[r2SCAN] WSi2 on Si(001), with segregated Pt: specific interface energy γi = 1.44 J/m^2
[r2SCAN] V3Ge/Ge(110) metal-semiconductor junction: specific interface energy γi = 0.972 J/m^2
[r2SCAN] ZrSi2/ZnSe(110) metal-semiconductor junction: specific interface energy γi = 0.39 J/m^2
[r2SCAN] Ba on GaSb(110): specific interface energy γi = -2.33 J/m^2
[r2SCAN] Hf on 3C-SiC(001): specific interface energy γi = 0.45 J/m^2
[r2SCAN] PtPb4/6H-SiC(0001) metal-semiconductor junction: specific interface energy γi = 1.50 J/m^2